We ran r2SCAN+rVV10 on ZrIBr [Pmn2_1, no. 31] and found that its unit cell volume (12 atoms) is 348.6 Å³. We ran BLYP on chalcopyrite cadmium silicon diphosphide and found that its cell volume is 364.5 Å³ and its number of formula units Z is 4. We ran DFT (PBE) on RbCsCl2 [R-3m, no. 166] and found that its unit cell volume (hexagonal axes) is 490.1 Å³ and its number of formula units Z is 3. We ran DFT-LDA on SiP [R-3m] and found that its volume of the unit cell (hexagonal axes, Z = 6) is 233.8 Å³. When RuBiF7 [P2_1, no. 4] is calculated with r2SCAN+rVV10, the conventional cell volume is 261.2 Å³ and the number of formula units Z is 2. When AlIn2P2Sb [I-4m2, no. 119] is calculated with PET-OMAD-S (machine-learned potential), the unit cell volume (Z = 2) is 314.6 Å³ and the volume per atom is 26.21 Å³. We ran r2SCAN+D3(BJ)+SOC on In3NP2 [P3m1, no. 156] and found that its conventional cell volume is 262.1 Å³, its number of formula units Z is 2 and its volume per atom is 21.84 Å³. When BaCa2LaIr [P4/mmm] is calculated with r2SCAN meta-GGA, the unit cell volume is 188.3 Å³, the number of atoms in the cell is 5 and the volume per atom is 37.65 Å³. We ran rVV10 on spinel magnesium indate and found that its cell volume is 745.5 Å³, its number of atoms in the cell is 56 and its volume per atom is 13.31 Å³. We ran r2SCAN meta-GGA on HfTaCN [R3m] and found that its cell volume (hexagonal axes, Z = 3) is 137.0 Å³ and its volume per atom is 11.41 Å³. We ran PET-OMat-S (machine-learned potential) on ilmenite-type zinc metatitanate [R-3, no. 148] and found that its unit cell volume (hexagonal axes, Z = 6) is 321.0 Å³. When NiCo3Cr [Cm, no. 8] is calculated with DFT (PBEsol) (remark: doubtful), the unit cell volume (10 atoms) is 103.6 Å³ and the volume per atom is 10.36 Å³. We ran SevenNet-l3i5+D3(BJ) (machine-learned potential) on KGeF3 [P2_1/m, no. 11] and found that its cell volume is 182.2 Å³, its number of formula units Z is 2 and its volume per atom is 18.22 Å³. We ran PET-OMAD-S (machine-learned potential) on HfV2Si3 [Cmmm] and found that its unit cell volume (12 atoms) is 169.6 Å³ and its volume per atom is 14.13 Å³. We ran HSE06 hybrid DFT on AuAgLi8Br6 [Immm, no. 71] and found that its unit cell volume (Z = 2) is 659.9 Å³ and its volume per atom is 20.62 Å³. When Ni3Cu2Ge2 [R-3m] is calculated with r2SCAN meta-GGA, the cell volume (hexagonal axes) is 253.9 Å³ and the number of atoms in the cell is 21. We ran r2SCAN meta-GGA on Ba2Ag3In [Cm] and found that its cell volume (12 atoms) is 351.0 Å³. We ran r2SCAN meta-GGA on TaTi2Ni6Al3 [Immm] and found that its unit cell volume (Z = 2) is 305.0 Å³. We ran r2SCAN meta-GGA on Ir7Y4Ge6 [Im-3m, no. 229] and found that its unit cell volume is 584.1 Å³ and its number of atoms in the cell is 34. When Ga5InSb6 [P3m1, no. 156] is calculated with r2SCAN+D4, the unit cell volume (12 atoms) is 353.6 Å³ and the volume per atom is 29.46 Å³. When cubic silver tantalate is calculated with r2SCAN meta-GGA, the volume of the unit cell (Z = 1) is 62.07 Å³. We ran MACE-MPA-0 (machine-learned potential) on La2Ni2O5 [C2/c] and found that its cell volume (36 atoms) is 479.9 Å³ and its volume per atom is 13.33 Å³. When SnMo2TiS8 [C2/m, no. 12] is calculated with DFT (PBEsol), the unit-cell volume (24 atoms) is 469.0 Å³. We ran DFT-LDA on Al2GaSc2N5 [R3m, no. 160] and found that its volume of the unit cell (hexagonal axes) is 355.5 Å³ and its number of formula units Z is 3.